Computed values

Q: What does HSE06 hybrid DFT give for H incorporated on the O site (H(O)) in glassy HfSiO₄ (mean over sites, Fermi level at the valence band's top, against H2 molecules and O2 molecules) (remark: this method failed its lab check; a learned potential made the glass)?
A: The formation energy in charge state +1 is 1.30 eV, the formation energy in charge state 0 is 5.97 eV and the formation energy in charge state -1 is 10.41 eV.

Task: estimate the CCSD(T) embedded in RPA+ result for a neutral O vacancy (on the site with bonds of Hf 2.12, Hf 2.14, Hf 2.23, Hf 2.24 Å) in HfO2 (polar orthorhombic, charge 0) (remark: this method missed its lab check).
Answer: formation energy relative to ½ O₂(g) 6.88 eV

Task: estimate the r2SCAN meta-GGA result for Ru incorporated on the Nb site (Ru(Nb)) in glassy Nb₂O₅ (mean over sites, Fermi level at the valence band's top, against hcp Ru and bcc Nb) (remark: the same calculation in HSE06 failed its lab check; a learned potential made the glass).
Answer: formation energy in charge state +1 5.78 eV, formation energy in charge state 0 7.09 eV, formation energy in charge state -1 9.13 eV, formation energy in charge state -2 11.66 eV and formation energy in charge state -3 14.47 eV

Task: estimate the r2SCAN meta-GGA result for Sn incorporated on the Hf site (Sn(Hf)) in glassy Al₂HfO₅ (mean over sites, Fermi level at the valence band's top, against grey Sn and hcp Hf) (remark: the same calculation in HSE06 failed its lab check; a learned potential made the glass).
Answer: formation energy in charge state +1 6.01 eV, formation energy in charge state 0 6.22 eV, formation energy in charge state -1 9.68 eV and formation energy in charge state -2 12.48 eV

Q: What does r2SCAN meta-GGA give for C in an interstitial position (Cᵢ) in glassy Al₂MgO₄ (mean over sites, Fermi level at the valence band's top, against graphite) (remark: the same calculation in HSE06 failed its lab check; a learned potential made the glass)?
A: The formation energy in charge state -3 is 14.19 eV.

Q: What does HSE06 hybrid DFT give for interstitial F in amorphous Al2SiO5 (mean over sites, Fermi level at the valence band's top, against F2 molecules) (remark: this method failed its lab check; a learned potential made the glass; HSE06 spreads holes too much in silica; the carrier often lies away from the defect)?
A: The formation energy in charge state 0 is -1.01 eV.

Task: estimate the HSE06 hybrid DFT result for O on the N site (O(N)) in glassy Si₂N₂O (mean over sites, Fermi level at the valence band's top, against O2 molecules and N2 molecules) (remark: this method failed its lab check in oxides; a learned potential made the glass; a lower structure may be missing; the carrier often lies away from the defect).
Answer: formation energy in charge state -1 1.37 eV

Task: estimate the r2SCAN meta-GGA result for Mo on Y's site in amorphous Y2O3 (mean over sites, Fermi level at the valence band's top, against bcc Mo and hcp Y) (remark: the same calculation in HSE06 failed its lab check; a learned potential made the glass).
Answer: formation energy in charge state +3 -0.33 eV, formation energy in charge state +2 1.15 eV, formation energy in charge state +1 3.23 eV, formation energy in charge state 0 5.76 eV and formation energy in charge state -1 9.28 eV

Q: What does r2SCAN meta-GGA give for Zr incorporated on the Sn site (Zr(Sn)) in glassy ZnSnO₃ (mean over sites, Fermi level at the valence band's top, against ω-Zr and grey Sn) (remark: the same calculation in HSE06 failed its lab check; a learned potential made the glass)?
A: The formation energy in charge state +1 is -5.21 eV and the formation energy in charge state 0 is -5.37 eV.